LaSbTe [Pnma, no. 62]; r²SCAN+rVV10; formation energy relative to the convex hull: 0.0 meV/atom; cohesive energy (E_coh): 4.67 eV per atom; D(E_F): 0.05 per eV per atom; bare Sommerfeld coefficient: 0.39 mJ/(mol K²); mass density: 6.87 g/cc; formation enthalpy with spin-orbit coupling: -1.497 eV per atom
Y₂Co₂Si₂C [C2/m, no. 12]; DFT (r2SCAN); formation energy relative to the convex hull: 0.0 meV/atom; cohesive energy (E_coh): 5.63 eV per atom; D(E_F): 0.50 per eV per atom; bare Sommerfeld coefficient: 8.33 mJ/(mol K²); mass density: 5.65 g/cc
Sr₂RhPd₃Sb₄ [P4̄m2, no. 115]; DFT (r2SCAN); formation energy relative to the convex hull: 26 meV/atom; cohesive energy (E_coh): 3.95 eV per atom; D(E_F): 0.51 per eV per atom; bare Sommerfeld coefficient: 11.9 mJ/(mol K²); mass density: 7.75 g/cc; formation enthalpy with spin-orbit coupling: -0.795 eV per atom
LaAuSbS [R-3m]; r²SCAN+rVV10; formation energy relative to the convex hull: 135 meV/atom; cohesive energy (E_coh): 4.73 eV per atom; D(E_F): 0.26 per eV per atom; bare Sommerfeld coefficient: 2.44 mJ/(mol K²); mass density: 7.63 g/cc; formation enthalpy with spin-orbit coupling: -1.260 eV per atom